{"formula": "Al6P2As3Sb", "sg": "Cm", "xc": "HSE06@PBE", "calculated bandgap energy [eV]": 1.79}